[r2SCAN+rVV10] AgBa2Pd [No. 225]: unit-cell volume = 482.1 Å³, number of atoms in the cell = 16
[DFT-r2SCAN] F6PbTh [No. 150]: unit-cell volume = 346.1 Å³, number of formula units Z = 3